Calculated properties

Sn3AsTe2 (space group C2/m) | DFT-r2SCAN | unit-cell volume (Z = 2) 349.4 Å³ | volume per atom 29.11 Å³
cobalt chromite spinel | DFT-PBE | cell volume V 580.7 Å³ | number of formula units Z 8
rosiaite-type manganese antimonate | DFT-r2SCAN | volume of the conventional unit cell 109.3 Å³ | number of atoms in the cell 9
cubic perovskite CsCdBr3 (space group Pm-3m) | DFT-PBEsol | cell volume (Z = 1) 165.3 Å³